## C2CuN7Sr6 (P21/c, No. 14), positive charge carriers (holes)
HSE06 with spin–orbit coupling results
remark: The holes are so heavy that they may hop rather than move in bands, which the calculation assumes
Seebeck coefficient at 600 K (doping 1e+18 per cm³): 791 μV/K
Seebeck coefficient at 600 K (doping 1e+19 per cm³): 592 μV/K
Seebeck coefficient at 600 K (doping 1e+20 per cm³): 393 μV/K
Seebeck coefficient at 600 K (doping 1e+21 per cm³): 189 μV/K

## YAlS3 (Pnma), holes
HSE06 with spin–orbit coupling results
Seebeck coefficient at 600 K (doping 1e+18 per cm³): 608 μV/K
Seebeck coefficient at 600 K (doping 1e+19 per cm³): 412 μV/K
Seebeck coefficient at 600 K (doping 1e+20 per cm³): 229 μV/K
Seebeck coefficient at 600 K (doping 1e+21 per cm³): 93 μV/K

## Ba3IrO6Y (R-3c, No. 167), positive charge carriers (holes)
r²SCAN with spin–orbit coupling results
remark: The holes are so heavy that they may hop rather than move in bands, which the calculation assumes
Seebeck coefficient at 600 K (doping 1e+18 per cm³): 785 μV/K
Seebeck coefficient at 600 K (doping 1e+19 per cm³): 587 μV/K
Seebeck coefficient at 600 K (doping 1e+20 per cm³): 388 μV/K
Seebeck coefficient at 600 K (doping 1e+21 per cm³): 184 μV/K

## CaPbZn (P63mc, No. 186), positive charge carriers (holes)
r²SCAN with spin–orbit coupling results
remark: The undoped crystal's own electrons and holes change the coefficient by 10 μV/K or more up to 10²⁰ per cm³ at 300 K, up to 10²⁰ at 600 K and up to 10²¹ at 900 K, and the second set's often at heavier doping and lower temperature too. Those values, of which some even have their sign reversed, hang on the overlap, and on giving electrons and holes the same relaxation time. r2SCAN can close a real gap. HSE06 gives these bands no gap
Seebeck coefficient at 600 K (doping 1e+18 per cm³): -54 μV/K
Seebeck coefficient at 600 K (doping 1e+19 per cm³): -54 μV/K
Seebeck coefficient at 600 K (doping 1e+20 per cm³): -50 μV/K
Seebeck coefficient at 600 K (doping 1e+21 per cm³): 29 μV/K